Calculated properties

When a neutral B interstitial in LaYAl2 (Fm-3m) (32-atom cell) is calculated with HSE12, the density of states within about 0.4 eV of the Fermi level is 0.343 states/eV per atom.
We ran HSE06 on Nb substituting for Au in Au (Fm-3m) (1 in 27) and found that its density of states within about 0.4 eV of the Fermi level is 0.378 states/eV per atom.